Heat capacity at 300 K: theory against experiment

hcp Co (P63/mmc). Calculations give 24.6 J/(K mol Co) with DFT-r2SCAN. In the lab it is 24.81 J/(mol K) (heat capacity, hcp), 24.8 J/(mol K) (heat capacity, hcp) and 25.8 J/(mol K) (heat capacity, 293 K).

ferroelectric LiTaO3. Calculations give 96.4 J/(K mol LiTaO3) with DFT-PBEsol, 96.5 J/(K mol LiTaO3) with DFT-r2SCAN and 96.65 J/(K mol LiTaO3) with PET-OMAD-S (machine-learned potential). Measurements give 99 J/(mol K) (heat capacity), 102 J/(mol K) (heat capacity, single crystal) and 100 J/(mol K) (heat capacity, 298 K).

Sr (Fm-3m). Calculations give 25.08 J/(K mol Sr) with DFT (LDA), 25.24 J/(K mol Sr) with PET-OMAD-S (machine-learned potential), 25.22 J/(K mol Sr) with DFT-PBEsol and 25.17 J/(K mol Sr) with DFT-r2SCAN. Measurements give 25.1 J/(mol K) (heat capacity, 298 K), 26.3 J/(mol K) (heat capacity, 298 K), 26.4 J/(mol K) (heat capacity, α, 300 K) and 26 J/(mol K) (heat capacity, 298 K).

wolframite NiWO4. Calculations give 111 J/(K mol NiWO4) with r2SCAN+U, quasi-harmonic to first order, at constant pressure, with the electrons' part, if any. In the lab it is 121.6 J/(mol K) (heat capacity, 298 K) and 29.1 cal/(mol K) (heat capacity).